Calculated properties

a learned potential, harmonic, at constant volume, without any electrons' part, on a structure that the potential relaxed and DFT didn't gives Ba$_{3}$P$_{4}$ (Fdd2, orthorhombic) a harmonic heat capacity at 298 K by a learned potential of 163.1 J/(mol K).
PET-MAD, harmonic, at constant volume, on a structure that the potential relaxed and DFT didn't predicts that ordered Sc$_{0.8}$Al$_{0.2}$N (I4/m, tetragonal) has a harmonic heat capacity at 298 K by a learned potential of 37.0 J/(mol K).
a learned potential, harmonic, at constant volume, without any electrons' part, on a structure that the potential relaxed and DFT didn't gives Ca24Sn3TeO32 (Pm-3m) a harmonic heat capacity at 298 K by a learned potential of 1224 J/(mol K).
PET-MAD, harmonic, at constant volume, on a structure that the potential relaxed and DFT didn't gives Ti$_{5}$Si$_{2}$O (C2/m, monoclinic) a harmonic heat capacity at 298 K by a learned potential of 169.6 J/(mol K).